Calculated properties

Compound	Symmetry	System	Theory	Remark	Formation energy [eV/atom]
PbIn4P4Se	R3m	-	r2SCAN+rVV10	-	-0.29
PbxCr1−xTe (x = 0.867)	Fm-3m	random alloy	r2SCAN+rVV10	-	-0.43
Mn3Ni	I4/mmm	-	r²SCAN	-	-0.10
Pt2PdSn	I-4m2	-	r²SCAN	-	-0.36
Co3Ru3Ni2Cu6	Amm2	-	SevenNet-0 (machine-learned potential)	doubtful: it relaxed to a cell whose proportions differ from the given one's by over 8%	0.16
InGa2Al2Sb5	Imm2	-	LDA	-	-0.13
C4H11B10ClNO3Re	P1	-	r2SCAN+rVV10	-	-0.25
ScZr2P	Cmcm	-	r²SCAN	-	-0.89